First-principles data

When Zr2Co2Pd (P4/mbm) is calculated with r2SCAN, the convex hull distance ΔE_hull is 85 meV per atom, the crystal binding energy relative to isolated atoms is 5.35 eV per atom, the N(EF) is 0.60 per eV per atom, the γ_band is 7.05 mJ/(mol K²) and the ρ is 8.44 g/cm^3.
We ran r2SCAN on Hf2ZrCu4Si4 (Immm) and found that its convex hull distance ΔE_hull is 4 meV per atom, its crystal binding energy relative to isolated atoms is 5.36 eV per atom, its N(EF) is 0.40 per eV per atom, its γ_band is 10.3 mJ/(mol K²), its ρ is 8.41 g/cm^3 and its formation energy per atom including spin-orbit coupling is -0.571 eV per atom.
We ran r2SCAN on GaSnAsO6 (P-31c) and found that its S_vib(50 K) is 4.5 J/(mol K), its S_vib(100 K) is 24.3 J/(mol K), its S_vib(200 K) is 79.2 J/(mol K), its S_vib(298 K) is 134.1 J/(mol K), its S_vib(600 K) is 262.8 J/(mol K) and its S_vib(1000 K) is 369.9 J/(mol K).
We ran PBEsol+DMFT on Ti3Cu4 (I4/mmm) and found that its Sommerfeld coefficient γ is 16.226 mJ/(mol K²).